Simulation summary

Within DFT (r2SCAN), a (111) slab of cubic barium indium iridium oxide Ba$_2$InIrO$_6$ (Fm$\bar{3}$m, #225) (top layer a half-occupied layer of In, then BaO$_3$) is found to have a surface energy of 0.97 J/m².
trigonal Rb$_2$PuP$_2$O$_8$ (P$\bar{3}$, #147) was studied in DFT (r2SCAN), where its net moment equals 0.31 μB per atom.